{"formula": "GaIrZr4", "sg": "P4/mcc, #124", "xc": "r²SCAN", "remark": "the crystal is unstable", "energy release (−ΔE) on reactive uptake of H2 [eV per molecule]": 2.32}